Simulation summary

Task: estimate the TASK result for Cd3STe4Zn2 [Cm, monoclinic] (P = 2 GPa).
Answer: calculated bandgap 2.10 eV

Task: estimate the DD-RSH-CAM result for AsHSr [P21/m, monoclinic] (biaxially strained by +1.6% in the (010) plane).
Answer: calculated bandgap 1.45 eV